First-principles data

We ran DFT-r2SCAN on B₂S₃ (Cm) and found that its enthalpy of formation is -0.50 eV atom⁻¹. In experiments on B2S3 (phase not stated), the formation enthalpy is -252 kJ/mol (298 K).